DFT results

Calculations on the (011) surface of MoMnAs2 in Pmn21 (slab: large) with RPBE yield an E_ads of OH (RPBE) of -0.997 eV.